Compound  Space group  Case  Theory  Average surface stress (fxx + fyy)/2 (positive in tension) [N/m]
(112)-oriented tetragonal calcium palladium gallium silicide Ca2Pd3GaSi4 surface  No. 115  PdSi termination above Ca2PdGaSi2  r2SCAN  1.8
SrPd2Bi2  P4/nmm  (101) surface, ending in Sr over PdBi  r²SCAN+rVV10  1.1